First-principles data

Compound	Space group	System	Theory	Remark	Result
BaRh3Ge2	Imma	-	r2SCAN	-	⟨q_Bader⟩(Ba) 1.25 e; ⟨q_Bader⟩(Rh) -0.54 e; ⟨q_Bader⟩(Ge) 0.18 e
YRhGa3	Pm-3m	-	r2SCAN	-	ΔHf -0.8 eV/atom
TcC3O3Cl	I-43m	-	r2SCAN+rVV10	-	average phonon frequency of the Tc atoms 236 1/cm; average phonon frequency of the C atoms 790 1/cm; average phonon frequency of the O atoms 468 1/cm; average phonon frequency of the Cl atoms 210 1/cm
CaIn2O4	Fd-3m	O vacancy	r2SCAN with HSE06 band edges	further charges may be stable	zero-phonon line energy E_ZPL for capture of a hole by the defect with charge +1 2.10 eV; relaxation energy for hole capture in charge state +1 0.76 eV; average phonon energy ⟨ħω⟩ for hole trapping at a defect of charge +1 46 meV; Huang–Rhys factor (lower bound) for hole capture in the +1 charge state 16.3; classical hole capture barrier (q = +1) 0.60 eV; emission peak energy for radiative hole capture in charge state +1 1.35 eV
ordered Nb3In0.25Al0.75	Pmmm	neutral Nb-site vacancy (site 4 of 5), 32 atoms per supercell	PBEsol	-	density of states N(E) averaged over approximately EF ± 0.4 eV 1.127 states/eV per atom
Ba(NO2)2·H2O	P65	-	r2SCAN	-	B/G ratio 2.07; longitudinal wave velocity 3.85 km s⁻¹; shear sound velocity 2.09 km s⁻¹; mean sound speed 2.33 km s⁻¹; TD 297 K; minimum lattice thermal conductivity 0.82 W/(m K)
UAs2O6	C2/m	-	HSE06	-	calculated band gap of the monolayer 3.73 eV
Zr2NiRuBi2	I-42d	-	r2SCAN	-	elastic stiffness C11 221 GPa; elastic stiffness C12 79.7 GPa; elastic stiffness C13 79.8 GPa; elastic stiffness C33 220 GPa; elastic stiffness C44 54.9 GPa; elastic stiffness C66 54.3 GPa
MnPt2Al8	Immm	-	r2SCAN	-	3d-projected local density of states at the Fermi level per eV per manganese atom 0.48; 5d-projected local density of states at the Fermi level per eV per platinum atom 0.16; 3p-projected local density of states at the Fermi level per eV per aluminum atom 0.21
(110)-oriented Cu2HgSnTe2Se2 surface	C2	terminated by half a layer of Se over Hg	r2SCAN+rVV10	-	vacuum work function 4.8 eV
GaSb(110) [F-43m] with a GeTe(100) [Fm-3m] overlayer	-	-	r2SCAN+rVV10	-	interfacial work of separation 0.466 J m⁻²; d_min (film–substrate) 2.56 Å; interface dipole (ID) -0.183 eV
KMgAs	P4/nmm	-	HSE06	-	calculated minimum vertical gap between the valence and conduction bands 1.98 eV; calculated band-gap energy (incl. SOC) 1.85 eV
Ba5YO6	C2/m	-	r2SCAN	-	Ba 5p PDOS per atom integrated over occupied states 5.8; barycentre of the filled part of the Ba 5p band referenced to the Fermi energy -14.03 eV; Y 4d PDOS per atom integrated over occupied states 1.3; barycentre of the filled part of the Y 4d band referenced to the Fermi energy -4.46 eV; O 2p PDOS per atom integrated over occupied states 5.2; barycentre of the filled part of the O 2p band referenced to the Fermi energy -4.18 eV
Mo2TeSe2S	P3m1	-	HSE06 + spin-orbit coupling	-	undoped a-axis Seebeck coefficient at 300 K 20 uV/K; undoped a-axis Seebeck coefficient at 600 K 16 uV/K; undoped a-axis Seebeck coefficient at 900 K 8 uV/K
Hf3NbN	Pm-3m	-	r2SCAN	-	R(450 nm) 48 %; R(550 nm) 54 %; R(633 nm) 57 %; R(650 nm) 59 %
In3VO4	Imm2	-	r2SCAN	-	mean atomic volume 18 Å³/atom
calcium ferrite-type MgAl2O4	Pnma	(001) surface	r2SCAN	-	surface ionisation energy 7.2 eV
MgCuP	P63mc	-	r2SCAN	-	calculated minimum vertical gap between the valence and conduction bands 0.91 eV
InSbTe2	R3m	-	HSE06	-	calculated minimum vertical gap between the valence and conduction bands 0.53 eV
Ca3AuAl3Sn2	P-62m	-	r2SCAN	-	interband part of Im ε(ω) at a photon energy of 3 eV 15; interband part of Im ε(ω) at a photon energy of 5 eV 4.9
CoNiAl2	P4/mmm	-	PBEsol	-	density of states N(E) averaged over approximately EF ± 0.4 eV 0.506 states/eV per atom; spin polarization near the Fermi level 8.68 %; maximum local spin moment 0.448 μB; MCA energy (positive for easy-axis anisotropy) -0.003 meV per atom; magnetocrystalline anisotropy energy per unit volume (positive values favor an easy axis) -0.042 MJ/m³; orbital magnetic moment of the most magnetic element 0.015 μB
Ti3Mn2Pt	P4/mmm	-	r2SCAN	-	incompressibility 201 GPa
Sr2ZnSbP	Cmc21	at T = 600 K	r2SCAN+rVV10	-	lattice thermal conductivity κL 1.1 W/(m K); phonon thermal conductivity of the isotopically pure crystal 1.1 W/(m K); phonon thermal conductivity for a grain size of 100 nm 0.92 W/(m K); lattice contribution to the thermal diffusivity 0.78 mm²/s; isochoric volumetric heat capacity 1.42 MJ/(m³ K); anharmonic phonon line width in % of frequency (heat-capacity-weighted average) 3.8
PoAlGaSe4	I-4	-	r2SCAN+D4	-	electron effective mass m* 0.30 m₀